First-principles data

CoTiO3 (R-3)
functional: r²SCAN+U
average self-force constant of Co: 164 N/m
average self-force constant of Ti: 367 N/m
average self-force constant of O: 205 N/m

Gd2SeBr2 (R-3m)
functional: r²SCAN+D4
energy of exfoliation: 10.4 meV Å⁻²

TiMo7 (P4/mmm, tetragonal)
functional: r2SCAN
stiffness coefficient c11: 388 GPa
stiffness coefficient c12: 217 GPa
stiffness coefficient c13: 151 GPa
stiffness coefficient c33: 450 GPa
stiffness coefficient c44: 89.2 GPa
stiffness coefficient c66: 148 GPa

AuInS2 (Ibam, orthorhombic)
functional: r²SCAN+rVV10
stiffness coefficient c44: 5.8 GPa
stiffness coefficient c55: 13.4 GPa
stiffness coefficient c66: 16.8 GPa

PdGa5 (I4/mcm, tetragonal)
functional: r2SCAN
mean Bader atomic volume of palladium: 18.5 Å^3
mean Bader atomic volume of gallium: 16.8 Å^3

Ta10Sb5As2I (Pm, monoclinic)
functional: r²SCAN+rVV10
density ρ: 12.29 g/cm^3
energy above the lowest-energy combination of other phases: 121 meV atom⁻¹
cohesive energy: 6.05 eV atom⁻¹
N(EF): 0.36 per eV per atom

TaPd6Al (P4/mmm, tetragonal), +1% strain applied along the [001] axis
functional: PBEsol
computed Eg: 0.0 eV

Sc2Fe3Cu (P63/mmc, hexagonal)
functional: r2SCAN
reflectivity at 450 nm: 53 %
reflectivity at 550 nm: 52 %
reflectivity at 633 nm: 56 %
reflectivity at 650 nm: 56 %

Ac3NpO7 (Cmcm, orthorhombic)
functional: r2SCAN
convex hull distance ΔE_hull: 0.0 meV atom⁻¹
cohesive energy: 6.82 eV atom⁻¹
density ρ: 8.87 g/cm^3
heat of formation with spin-orbit effects included: -3.665 eV atom⁻¹

YSc5Pd6 (Cmmm)
functional: r2SCAN
C_abs/V of a small sphere in water (400–700 nm): 32 μm²/μm³
C_abs/V of a small sphere in water (700–1350 nm): 6.3 μm²/μm³

Ta3WSe8 (Cm, monoclinic), neutral selenium vacancy (site 8 of 8), 36-atom supercell
functional: HSE06+D3(BJ)
electronic DOS in a window of about ±0.4 eV centered on the Fermi energy: 0.222 states/eV per atom

V6RhSn (Pm-3, cubic)
functional: r2SCAN
remark: The state that began with all its spins parallel has lost its moments, and lies 2.4 meV per spin above this order in r2SCAN, which is far less than parallel spins do in the model. So its spins don't follow the model, and none of these values can be relied on
Néel transition temperature: 71 K
width of the magnon spectrum: 156 meV
maximum spin wave speed c_max: 39 km s⁻¹